Computed values

Within r2SCAN with HSE06 band edges, a calcium monovacancy in Hf7Ca2O16 (R-3, rhombohedral) (defect formation energy minimized over growth conditions) is found to have a defect formation energy at mid-gap of 0.22 eV. Within r²SCAN, B-type Sc2O3 (C2/m) is found to have a slope of ω(P) for the highest-energy phonon of 4.1 cm-1/GPa, a Grueneisen coefficient of the highest-lying vibrational mode of 1.13, a minimum mode Grüneisen parameter γ_min (ω ≥ 50 cm-1) of -0.3 and a B of 188 GPa. In experiments on Sc2O3 (Ia-3), the bulk modulus is 154 GPa. TiKIO6 (P312, trigonal) was studied in HSE06, where its computed smallest direct band-gap energy E_g,dir equals 3.98 eV, its computed electronic band gap E_g with SOC included equals 3.78 eV and its computed direct band gap with SOC equals 3.99 eV. MnSrKCl5 (C2/c, monoclinic) was studied in r2SCAN+U+rVV10, where its net magnetic moment μ equals 0.62 μ_B/atom. Within r²SCAN, δ′-Al3Li is found to have a plasma frequency ω_p of 8.93 eV, a Fermi-surface rms average of v_F of 12.8 ×10⁵ m/s and a ρλ of 8.10 ×10⁻¹⁶ Ω m². Within LDA, Al2CaC2 (P-3m1, trigonal) is found to have a bulk elastic modulus of 139 GPa. Ti4Ag3Li5O12 (C2/m, monoclinic) was studied in HSE06, where its net magnetic moment μ equals 0.00 μ_B/atom. Within r2SCAN+rVV10, zinc-blende BeTe(110) on top of monoclinic Ag2SiS3(001) is found to have a work of separation W_sep of 0.254 J/m^2, a shortest interatomic distance across the interface of 2.88 angstrom and an interfacial dipole shift of -0.464 eV. Within r²SCAN, Ga3Zn5Y2 (P-4m2, tetragonal) is found to have an electric field gradient (EFG) V_zz at yttrium nuclei of 4.40 ×10²¹ V/m² and an electric field gradient asymmetry η at the yttrium nucleus of 0.22. Within r²SCAN, CuNiMg2 (P4/mmm, tetragonal) is found to have a real permittivity ε′ at 633 nm of -7.4 and a dielectric loss factor ε″ at 633 nm wavelength of 14. Within r2SCAN+U, Mn2SnP3O12 (R-3c, rhombohedral) is found to have a Mn 3d PDOS at E_F (states/eV/Mn atom) of 0.78, a Sn 5s PDOS at E_F (states/eV/Sn atom) of 0.007, a Sn 5p PDOS at E_F (states/eV/Sn atom) of 0.011, a P 3p PDOS at E_F (states/eV/P atom) of 0.011 and an O 2p PDOS at E_F (states/eV/O atom) of 0.091. NdGeSi (Imma, orthorhombic) was studied in r²SCAN, where its worst-axis resistivity scaling figure of merit ρ_0 × λ equals 22.5 ×10⁻¹⁶ Ω m². Within r2SCAN+rVV10 with HSE06 band edges, a germanium monovacancy in TlGeS2 (Pnma, orthorhombic) (Wyckoff position 4c at (0.41, 0.25, 0.04), growth conditions giving the defect its lowest formation energy) (remark: further charges may be stable) is found to have an E_f(q = +2, E_F = E_VBM) of 0.74 eV, an E_f(q = +1, E_F = E_VBM) of 1.83 eV, an E_f(q = 0, E_F = E_VBM) of 2.14 eV and an E_f(q = -2, E_F = E_VBM) of 2.79 eV. A magnesium interstitial in inverse spinel SnZn2O4 (Imma, orthorhombic) was studied in r²SCAN (remark: with one Zn atom pushed out of its site), where its volume change on inserting one Mg atom equals 23.5 Å³. Within r²SCAN, Co2Gd3Ge4 (C2/m, monoclinic) is found to have a worst-axis resistivity scaling figure of merit ρ_0 × λ of 55.1 ×10⁻¹⁶ Ω m². Sn2Cr2Ti4Ge3 (Ibam, orthorhombic) was studied in r²SCAN, where its D_calc equals 6.78 g/cm^3, its energy above the lowest-energy combination of other phases equals 87 meV per atom, its atomization energy per atom equals 4.37 eV/atom and its N(E_F) equals 0.52 per eV per atom.